Simulation summary

Co$_{9}$Ge$_{4}$B$_{2}$ (I$\bar{4}$2m, no. 121), (110) slab by r²SCAN -> DFT-r2SCAN adsorption energy of atomic hydrogen -0.63 eV, DFT-r2SCAN adsorption energy of atomic sulfur -2.27 eV, E$_{ads}$(H) − E$_{ads}$(S) (r2SCAN) 1.64 eV
Nb4MoAl (P4/mmm) by r²SCAN -> volume per atom 17 A^3/atom
CaMgZn2O4 (I-42m) by r²SCAN -> average Bader charge of Ca 1.54 e, average Bader charge of Mg 1.73 e, average Bader charge of Zn 1.23 e, average Bader charge of O -1.43 e
copper(001) on top of graphite-type carbon(0001) by r²SCAN+rVV10 (remark: this method failed its lab check) -> W$_{sep}$ 0.46 J m⁻², W$_{adh}$ (upper limit 2 × metal surface energy) 0.46 J m⁻², Young's contact angle 141 deg; vs experiment: Cu on C (diamond): work of adhesion 0.23 J/m² (liquid metal, contact angle)
wurtzite zinc sulfide (P6$_{3}$mc, no. 186) by MS2 -> theoretical smallest direct gap 2.62 eV; vs experiment: band gap 3.91 eV (2H, 2 K, gap at Gamma)
RhCs$_{4}$O$_{5}$ (I4, no. 79) by r²SCAN -> m$_{h}$ (∥ ab) 16 m_e
Au$_{2}$MoMg (P4/mmm, no. 123) by PET-OMat-S (machine-learned potential) -> frequency of the lowest Γ-point optical mode (negative values denote imaginary frequencies) 71.74 cm-1
Mo$_{3}$Ge deposited on H-terminated diamond(001) by r²SCAN -> γ$_{int}$ 2.26 J m⁻²